DFT results

Boltzmann equation in r2SCAN+U run on Al2WO6 (space group No. 136), temperature: 300 finished: mean lattice thermal conductivity in r2SCAN+U at 300 K = 15.3 W/(m K), lattice thermal conductivity in its worst direction at 300 K by the Boltzmann equation in r2SCAN+U = 14.43 W/(m K), ratio of the best direction's lattice thermal conductivity to the worst's at 300 K by the Boltzmann equation in r2SCAN+U = 1.09, mean width of the phonons, as a share of their frequency, at 300 K by the Boltzmann equation in r2SCAN+U = 1.30 %, share of the lattice thermal conductivity that is tunnelling between modes at 300 K by the Boltzmann equation in r2SCAN+U = 4.00 %
GGA-PBEsol run on NbAu4 (space group No. 87), uniaxial strain ∥ [001]: -2.4%, transverse dimensions constant finished: density of states within about 0.2 eV of the Fermi level = 0.948 states/eV per atom, energy relative to the unstrained cell = 6.834 meV/atom, uniaxial stress, positive in tension = -5.519 GPa
r2SCAN+rVV10 run on C4H4ClCuN2S (space group P-1) finished: electrons per atom (filled shells, Cu 3d) = 9.7, band centre from the valence band top (filled shells, Cu 3d) = -1.15 eV, electrons per atom (filled shells, C 2p) = 2.3, band centre from the valence band top (filled shells, C 2p) = -6.62 eV, electrons per atom (filled shells, N 2p) = 3.1, band centre from the valence band top (filled shells, N 2p) = -6.58 eV
GGA-PBEsol run on AcGaF6 (space group R-3m), at 8 GPa (remark: without LO-TO splitting) finished: highest zone-center phonon = 615 cm-1
r²SCAN run on Mg4TiN4 (space group P-1), (001) surface, ending in half a plane of Mg over N finished: surface energy = 1.78 J/m2
r2SCAN+rVV10 run on Rb2CaEuP2 (space group No. 115) finished: nearest neighbours (Ca–P) = 2.92 Å, nearest neighbours (Eu–P) = 2.92 Å, nearest neighbours (Rb–P) = 3.39 Å
r²SCAN run on LaZn9Al2 (space group I41/amd) finished: quadrupole coupling size (Al) = 4.71 MHz, highest NQR line (Al) = 1.30 MHz
r²SCAN run on CaCrNb2N4 (space group Cmcm) finished: volume = 11.4 Å³/atom